DFT results

* Al1 F6 La1 (R-3, No. 148): r2SCAN formation energy -4.10 eV/atom
* Ag4 La3 O2 P4 (I4/mmm, No. 139): r2SCAN formation energy -1.43 eV/atom
* Ru2 Sc1 Sn2 (Pmmn, No. 59): r2SCAN formation energy -0.39 eV/atom
* C2 Ta1 V2 (R-3m, No. 166): AM05 formation energy -0.55 eV/atom
* Ba2 Mg1 S4 Sr1 (Cmmm, No. 65): PET-OMat-S (machine-learned potential) formation energy -1.76 eV/atom
* F1 Hg1 In1 (P4/nmm, No. 129): r2SCAN formation energy -1.23 eV/atom
* Mo1 N2 Zr1 (Pmmn, No. 59): HSE06 (remark: doubtful: it includes the strain energy of another functional's geometry) formation energy -0.97 eV/atom
* Ga3 Mg1 (Pmm2, No. 25): r2SCAN formation energy 0.01 eV/atom